crystal & symmetry & method & result \\
\hline
Ce2CoNi2 & C2/m & r²SCAN & distance between nearest nickel atoms 2.37 Å; nearest-neighbour Ce–Ni distance 2.39 Å; nearest-neighbour Ce–Co distance 2.40 Å \\
C7H8Cl3N & P21/c & r²SCAN+rVV10 & nearest-neighbour H–N distance 1.06 Å; nearest-neighbour C–H distance 1.08 Å; nearest-neighbour C–N distance 1.35 Å; nearest-neighbour C–Cl distance 1.81 Å; nearest-neighbour H–Cl distance 2.00 Å \\
Sr2Pd3In intermetallic & P63/mmc & r²SCAN & nearest-neighbour Pd–In distance 2.81 Å; nearest-neighbour Sr–Pd distance 3.25 Å \\
Hf6IrN4 & Cmcm & r²SCAN & nearest-neighbour Hf–N distance 2.21 Å; nearest-neighbour Hf–Ir distance 2.63 Å \\
Ca3PdAu3 & C2/m & r²SCAN & nearest-neighbour Pd–Au distance 2.70 Å; distance between nearest gold atoms 2.81 Å; nearest-neighbour Ca–Pd distance 2.99 Å; nearest-neighbour Ca–Au distance 3.03 Å \\
calcium tin phosphide (Ca2SnP) & Cmcm & r²SCAN+rVV10 & nearest-neighbour Ca–P distance 2.76 Å; distance between nearest tin atoms 3.24 Å \\
Ge2Ni4Sc2Si2Zr & Immm & r²SCAN & nearest-neighbour Ni–Si distance 2.35 Å; nearest-neighbour Ni–Ge distance 2.42 Å; nearest-neighbour Zr–Ge distance 2.73 Å; nearest-neighbour Sc–Ni distance 2.75 Å \\
barium magnesium chromium nitride (BaMg2CrN4) & Pmn21 & r²SCAN & nearest-neighbour Cr–N distance 1.72 Å; nearest-neighbour Mg–N distance 2.06 Å; nearest-neighbour Ba–N distance 2.61 Å \\
Y2Zn3Ga2 intermetallic & C2/m & r²SCAN & distance between nearest zinc atoms 2.50 Å; nearest-neighbour Zn–Ga distance 2.57 Å; nearest-neighbour Y–Zn distance 2.99 Å \\
Cs4GeTe6 & P21/c & r²SCAN+rVV10 & nearest-neighbour Ge–Te distance 2.56 Å; distance between nearest tellurium atoms 2.76 Å; nearest-neighbour Cs–Te distance 3.78 Å \\
YbAgGa2 intermetallic & Pnma & r²SCAN & distance between nearest gallium atoms 2.60 Å; nearest-neighbour Ag–Ga distance 2.70 Å; nearest-neighbour Yb–Ga distance 2.99 Å \\
nickel gallium silicide (Ni2GaSi) & P4/mmm & r²SCAN & nearest-neighbour Ni–Si distance 2.36 Å; nearest-neighbour Ni–Ga distance 2.56 Å \\
Hf4Zr3In intermetallic & Immm & r²SCAN & distance between nearest hafnium atoms 3.14 Å; nearest-neighbour Hf–Zr distance 3.14 Å; nearest-neighbour Zr–In distance 3.14 Å \\
C14H20N2NiO8S2 & P-1 & r²SCAN+rVV10 & nearest-neighbour N–Ni distance 2.04 Å \\
Zr2PdZn3 intermetallic & Fmmm & r²SCAN & distance between nearest zinc atoms 2.55 Å; nearest-neighbour Pd–Zn distance 2.61 Å; distance between nearest zirconium atoms 2.83 Å \\
potassium plutonium hafnium selenide (K3Pu2HfSe6) & C2/m & r²SCAN+rVV10 & nearest-neighbour Hf–Se distance 2.72 Å; nearest-neighbour Pu–Se distance 2.94 Å; nearest-neighbour K–Se distance 3.21 Å \\